r2SCAN+rVV10 and r2SCAN gives CuBe$_{2}$GaTe$_{4}$ (I$\bar{4}$2m) a highest longitudinal piezoelectric constant e of 0.17 C/m2, a highest longitudinal piezoelectric charge constant d of 1.9 pC/N, a maximum shear piezoelectric coefficient d of 3.9 pC/N, a magnitude of the piezoelectric charge constant under hydrostatic pressure of 0.0 pC/N, a maximum longitudinal piezoelectric voltage coefficient of 20.9 mV m/N and a (k_t²)_max of 0.3 %. r2SCAN predicts that Ag$_{2}$AlBS$_{4}$ (I$\bar{4}$) has a highest longitudinal piezoelectric constant e of 0.33 C/m2, a highest longitudinal piezoelectric charge constant d of 7.3 pC/N, a maximum shear piezoelectric coefficient d of 17.7 pC/N, a magnitude of the piezoelectric charge constant under hydrostatic pressure of 0.0 pC/N, a maximum longitudinal piezoelectric voltage coefficient of 92.1 mV m/N and a (k_t²)_max of 1.2 %. r2SCAN+rVV10 and r2SCAN gives calcium amidoborane (C2) a highest longitudinal piezoelectric constant e of 0.43 C/m2, a highest longitudinal piezoelectric charge constant d of 15.3 pC/N, a magnitude of the piezoelectric charge constant under hydrostatic pressure of 7.6 pC/N, a maximum longitudinal piezoelectric voltage coefficient of 259 mV m/N, a (k_t²)_max of 9.1 % and a maximum thickness-shear electromechanical coupling coefficient k² of 8.9 %. r2SCAN predicts that BiGa$_{2}$Al(BO$_{3}$)$_{4}$ (C2) has a highest longitudinal piezoelectric constant e of 0.53 C/m2, a highest longitudinal piezoelectric charge constant d of 3.3 pC/N, a maximum shear piezoelectric coefficient d of 7.7 pC/N, a magnitude of the piezoelectric charge constant under hydrostatic pressure of 0.1 pC/N, a maximum longitudinal piezoelectric voltage coefficient of 30.2 mV m/N and a (k_t²)_max of 0.7 %. r2SCAN gives ZrTa(PO$_{4}$)$_{3}$ (R3c) a highest longitudinal piezoelectric constant e of 0.06 C/m2, a highest longitudinal piezoelectric charge constant d of 1.4 pC/N, a maximum shear piezoelectric coefficient d of 1.9 pC/N, a magnitude of the piezoelectric charge constant under hydrostatic pressure of 0.0 pC/N, a maximum longitudinal piezoelectric voltage coefficient of 17.7 mV m/N and a (k_t²)_max of 0.0 %.